Calculated properties

NiAgF₃ (R-3) by r²SCAN+U → net magnetic moment 2.0 μB per formula unit
SnBiF₅ (P2₁/c) by r²SCAN+rVV10 → total spin moment per formula unit 0.00 μB
VCo3N (P4/mmm) by HSE (remark: another spin order may be lower) → net magnetic moment per formula unit 5.79 μB
Pt₉Ni₂Mo (P4/mmm) by r²SCAN → magnetic moment 4.39 μB/formula unit
IrRhFe₁₄ (P4/mmm) by r²SCAN → net moment 39.86 μB/formula unit
Ti₇AcRaRb₃₁O₃₂ (P1) by r²SCANh → magnetic moment 0.00 μB/formula unit
Y₁₀S₁₉ (P4₂/n) by r²SCAN+rVV10 → net moment 0.00 μB per formula unit
orthorhombic calcium zirconate by r²SCAN → total magnetic moment 0.00 μB/formula unit
cobalt(II) oxide (R-3m) by r²SCAN+U → total spin moment 0.00 μB/formula unit
Sb4Se5S (R3m) by r²SCAN+rVV10 → magnetic moment 0.00 μB/formula unit
Cu₃Ni₂Ba (Cmcm) by r²SCAN → magnetic moment 0.00 μB per formula unit
Re₄LiNa₃O₁₆ (P-43m) by HSE → total spin moment 0.00 μB/formula unit
inverse spinel nickel ferrite (Imma) by optB88-vdW → magnetic moment 1.96 μB/formula unit
ZnZrPN (P3m1) by HSE06+D3 → magnetic moment 0.00 μB/formula unit
niobium monohydride (R-3m) by r²SCAN+D4 → net magnetic moment 0.00 μB/formula unit
Mn₃Ag₂La₂O₁₀ (I4/mmm) by PBE+U (remark: another spin order may be lower) → magnetic moment per formula unit 8.99 μB
ThGd₂CaAs₄ (P2/c) by r²SCAN+rVV10 (remark: the magnetic order is undecided) → total magnetic moment per formula unit 0.00 μB
Mg8PdPb4 (Pm-3m) by r²SCAN → net magnetic moment per formula unit 0.00 μB
FeSbS (P21/c) by GGA-PBE → total magnetic moment 0.00 μB per formula unit
L12 Rh₃Sc by PBE0 → total spin moment 0.00 μB/formula unit
InDy₂Ge₂ (P4/mbm) by GGA-PBE (remark: 4f moments left out) → magnetic moment per formula unit 0.00 μB
potassium yttrium tetrafluoride (P4/mmm) by r²SCAN → magnetic moment 0.00 μB per formula unit
GeP2 (Cmc21) by r²SCAN → total magnetic moment 0.00 μB/formula unit
TiPbSiO₅ (C2/c) by r²SCAN → magnetic moment 0.00 μB/formula unit
RhF3 (R-3c) by r²SCAN → total spin moment 0.00 μB per formula unit
Fe₄Mn₃ (I4mm) by r²SCAN (remark: doubtful; another spin order may be lower) → net moment 12.94 μB/formula unit
Co₄HfSc₃ (Pmmm) by BEEF-vdW → total spin moment 1.42 μB per formula unit
ScKTe₂ (R-3m) by r²SCAN → magnetic moment 0.00 μB/formula unit
NbSCl (P-3m1) by vdW-DF-cx → total magnetic moment 0.00 μB/formula unit
CNI (R3m) by HSE06+D3 → total magnetic moment 0.00 μB/formula unit
Ag₄BaGe₂ (Cmmm) by r²SCAN → magnetic moment 0.00 μB per formula unit
Al₂AuTa₃C (Fd-3m) by r²SCAN → net moment 0.00 μB/formula unit